Computed values

Fr$_3$Ca$_2$I$_2$Br$_5$ (I4/mmm) was studied in r2SCAN+rVV10, where its energy separation ΔE to the next valence band equals 0.00 eV.
Within r2SCAN+rVV10, Fm-3m Th(100) on Fm-3m MgO(100) is found to have a d$_{min}$ (film–substrate) of 2.77 angstrom and an interfacial dipole shift of 1.80 eV.
K$_2$GdCl$_5$ (Pnma) was studied in r2SCAN+rVV10, where its average Bader volume per K atom equals 20.0 Å^3, its average Bader volume per Gd atom equals 16.1 Å^3 and its average Bader volume per Cl atom equals 30.7 Å^3.
Pm-3m LaSn3(100) on Fm-3m CaO(100) was studied in r2SCAN+rVV10 (remark: this method failed a lab check: work of separation), where its ideal work of separation equals 1.10 J/m2.
Within hybrid DFT (HSE06), Sc2SbSe (R-3m) is found to have a calculated energy band gap of 0.00 eV.
RhPdSn$_6$ (C2/m) was studied in DFT (r2SCAN), where its interband contribution to ε$_2$ at 0.5 eV equals 95, its interband contribution to ε$_2$ at 0.75 eV equals 80, its interband contribution to ε$_2$ at 1 eV equals 73, its interband contribution to ε$_2$ at 1.25 eV equals 51, its interband contribution to ε$_2$ at 1.5 eV equals 32 and its interband contribution to ε$_2$ at 2 eV equals 25.
Within DFT (r2SCAN), SnGe5SeTe5 (Cm) (+3% uniaxial strain along [001], other dimensions held) is found to have an average nearest-neighbor distance of 2.788 angstrom, a shortest Sn nearest-neighbour distance of 2.825 angstrom and a maximum first-shell bond length around tin of 3.417 angstrom.
In$_2$Ga$_3$P$_5$ (Cm) (+1.2% uniaxial strain along [010]) was studied in SevenNet-0+D3(BJ) (machine-learned potential), where its V/N equals 22.2 A^3/atom.